crystal & space group & case & functional & surface energy [J m-2] \\
\hline
antiperovskite Ti3InN & - & (100)-oriented surface & r²SCAN & 1.77 \\
Pt2In3 & P-3m1 & (01-11) surface & r²SCAN & 0.87 \\
NbCoCuIn & F-43m & (110) surface, 10.8 Å film & PBEsol & 1.92 \\
antifluorite Na2O & - & (110)-oriented surface & r²SCAN & 0.60 \\